Calculated properties

Compound & Symmetry & Functional & Remark & Optical absorption edge at 1 μm⁻¹ (direct transitions only) [eV] & Calculated absorption onset relative to the band gap [eV] & Optical absorption edge at 10 μm⁻¹ (direct transitions only) [eV] & Direct absorption coefficient at 589 nm [per μm] & Theoretical maximum power conversion efficiency of a 0.5 μm thick solar cell from direct absorption [%] \\
\hline
AlPoCl & #58 & r²SCAN+rVV10 shifted to the HSE06 gap & - & 3.06 & 0.04 & 3.64 & 0.00 & 3.8 \\
PaTbSr₂O₆ & #14 & r²SCAN shifted to the HSE06 gap & 4f levels left out & 5.72 & 0.29 & 6.40 & 0.00 & 0.0 \\
SrCuF4 & Cmc21 & r²SCAN shifted to the HSE06 gap & - & 4.70 & 0.04 & 4.71 & 0.00 & 0.0 \\
U₃PtK₂O₁₂ & #166 & r²SCAN shifted to the HSE06 gap & - & 3.49 & 0.51 & 3.71 & 0.00 & 1.7 \\
AsP₂O₇ & #1 & r²SCAN shifted to the HSE06 gap & - & 4.21 & 0.01 & 4.36 & 0.00 & 0.0 \\
CH₃OSCl & #14 & r²SCAN+rVV10 shifted to the HSE06 gap & - & 3.33 & 0.01 & 3.81 & 0.00 & 2.0 \\
RhLiRb₂F₆ & #166 & r²SCAN shifted to the HSE06 gap & - & 4.53 & 0.04 & 7.70 & 0.00 & 0.0 \\
NiZnSi₂O₆ & #15 & r²SCAN+U shifted to the HSE06 gap & - & 5.69 & 0.40 & 6.17 & 0.00 & 0.0 \\